Computed values

trigonal ReOs₃B₂ (P3m1) | r2SCAN | cell volume (Z = 1): 69.36 Å³
WGeSiO6 (P2) | PBEsol | cell volume (Z = 1): 142.4 Å³
rhombohedral Zn₇S₃SeTe₃ (R3m) | r2SCAN | unit cell volume (hexagonal axes, 42 atoms): 824.3 Å³ | volume per atom: 19.63 Å³
cubic Eu₃InO (Pm3̄m) | r2SCAN | unit cell volume (5 atoms): 128.0 Å³
tetragonal SrAuAl₆ (P4/mmm) | r2SCAN-L | volume of the conventional unit cell: 162.1 Å³ | number of formula units Z: 1
triclinic CdHg₄SeTe₄ (P1) | LDA | cell volume V: 314.7 Å³ | number of formula units Z: 1
hexagonal LaLuNi₄Ga₂ (P6̄m2) | PET-OMat-S (machine-learned potential) | unit-cell volume (Z = 1): 135.9 Å³
cubic Ru₄ZrGe₃ (Im3̄m) | HSE06 | unit-cell volume (16 atoms): 226.6 Å³
trigonal GaAl₃PAs₃ (P3m1) | GFN1-xTB (tight binding) | volume of the unit cell: 176.3 Å³ | number of formula units Z: 1
cubic YCu (Pm3̄m) | AM05 | conventional cell volume: 39.81 Å³ | number of formula units Z: 1
monoclinic CuBe₃₅Se₃₆ (Cm) | r2SCAN | volume of the conventional unit cell: 2628 Å³ | number of atoms in the cell: 144
monoclinic ordered KW₁.₅Mo₁.₅Se₃ (Pm) | r2SCAN+rVV10 | volume of the conventional unit cell: 317.8 Å³ | number of atoms in the cell: 14
orthorhombic ordered Ge₀.₈Si₀.₂ (Imm2) | PET-MAD-S 1.6 (machine-learned potential) | unit cell volume (20 atoms): 446.0 Å³
orthorhombic WNiP (Pnma) | r2SCAN | cell volume: 146.3 Å³ | number of formula units Z: 4 | volume per atom: 12.19 Å³
Mg5NbO6 (C2/m) | r2SCAN (remark: doubtful: a missing or small moment may come from starting with too little spin, or none) | cell volume (24 atoms): 235.0 Å³
orthorhombic BaSnO₃ (Cmcm) | r2SCAN | cell volume: 291.0 Å³ | number of formula units Z: 4
zinc-blende GaP | PET-OMat-S (machine-learned potential) | unit-cell volume (8 atoms): 167.0 Å³
monoclinic Sn₂ZnO₃ (C2/m) | r2SCAN | volume of the unit cell: 389.4 Å³ | number of formula units Z: 4
monoclinic ScAlSe₃ (C2/m) | r2SCAN | cell volume V (Z = 4): 489.0 Å³
CaNiSi₂O₆ clinopyroxene | r2SCAN+U | volume of the unit cell (40 atoms): 437.6 Å³
hexagonal SnC (P6₃mc) | PBEsol | unit-cell volume (Z = 4): 127.4 Å³ | volume per atom: 15.92 Å³
tetragonal W (I4/mmm) | r2SCAN | volume of the unit cell: 32.53 Å³ | number of atoms in the cell: 2 | volume per atom: 16.26 Å³
anglesite (PbSO₄) | vdW-DF3-opt2 | cell volume (Z = 4): 318.2 Å³
double perovskite Cs₂AgAsBr₆ | PET-OMAD-S (machine-learned potential) | volume of the conventional unit cell (Z = 4): 1268 Å³